Simulation summary

## orthorhombic Ca5Rh14B10 [Fmmm, #69]
r2SCAN meta-GGA results
conventional cell volume: 1534 Å³
number of atoms in the cell: 116

## fcc Ir [Fm-3m]
DFT (PBEsol) results
conventional cell volume: 56.32 Å³
number of atoms in the cell: 4